crystal & symmetry & theory & result \\
\hline
Bi₄Zr₄Cd₃Zn & #107 & PET-OMat-S (machine-learned potential) & volume of the unit cell 606.9 Å³; number of atoms in the cell 24 \\
B2 TlMg & - & r2SCAN & unit-cell volume (Z = 1) 47.92 Å³ \\
Au₄LaRbO₈ & #82 & MACE-MPA-0+D3(BJ) (machine-learned potential) & volume of the unit cell (Z = 2) 410.8 Å³ \\
Co₃Pd & #123 & PBEsol & unit cell volume (Z = 1) 46.32 Å³ \\